* In4Sn intermetallic (C2/m, no. 12), -1.5% biaxial strain in the (001) plane: DFT (r2SCAN) (remark: doubtful) smallest first-neighbour distance of indium 3.246 Å